Calculated properties

Crystal & Symmetry & Theory & Unit cell volume (Z = 1) [Å³] \\
\hline
monoclinic Y2OsNiSi3Ge & Pm & PET-OMat-S (machine-learned potential) & 141.3 \\